Q: What does r2SCAN give for Zn2CdMgS4 (space group No. 121)?
A: The r2SCAN work of adhesion to Ag(001) is 0.62 J/m^2.